We ran PBE+D3(BJ) on monoclinic Cd₂SbPTe₆ (space group Cm) and found that its volume of the unit cell (Z = 2) is 588.8 Å³ and its volume per atom is 29.44 Å³. We ran r2SCAN meta-GGA on tetragonal intermetallic ScAg₂ (space group I4/mmm) and found that its cell volume (Z = 2) is 111.3 Å³.